Q: What does DFT-PBE give for hexagonal Pd4ZrSi (No. 174)?
A: The volume of the conventional unit cell is 286.7 Å³ and the number of atoms in the cell is 18.

Q: What does DFT-r2SCAN give for orthorhombic Lu2S2Te (No. 71)?
A: The volume of the conventional unit cell (Z = 2) is 282.6 Å³.

Q: What does EAM (force field) give for tetragonal Cu4FeAl5 (No. 123)?
A: The volume of the conventional unit cell (10 atoms) is 138.9 Å³.

Task: estimate the DFT-PBEsol result for cubic SnTiBr6 (No. 225).
Answer: volume of the conventional unit cell (Z = 4) 1248 Å³

Q: What does optB88-vdW give for NaCl-type lithium hydride?
A: The volume of the conventional unit cell is 64.58 Å³ and the number of formula units Z is 4.

Q: What does HSE06+D3(BJ) give for orthorhombic SiGe3S4Se4 (No. 44)?
A: The volume of the conventional unit cell is 582.3 Å³ and the number of formula units Z is 2.

Q: What does DFT-PBE give for orthorhombic TaW (No. 65)?
A: The volume of the conventional unit cell (Z = 2) is 68.09 Å³ and the volume per atom is 17.02 Å³.

Q: What does DFT-PBE give for cubic tin disulfide (No. 227)?
A: The volume of the conventional unit cell is 1175 Å³ and the number of formula units Z is 16.

Q: What does DFT-r2SCAN give for D03 Ta3W (Fm-3m)?
A: The volume of the conventional unit cell (16 atoms) is 277.9 Å³.

Task: estimate the DFT-r2SCAN result for Zr3Cu4Si2 (P-62m).
Answer: volume of the conventional unit cell (Z = 1) 138.4 Å³

Q: What does r2SCAN+rVV10 give for monoclinic MnAs2S4 (No. 12)?
A: The volume of the conventional unit cell is 594.4 Å³ and the number of atoms in the cell is 28.

Task: estimate the DFT-r2SCAN result for TaNF (C2/m).
Answer: volume of the conventional unit cell 336.7 Å³ and number of formula units Z 8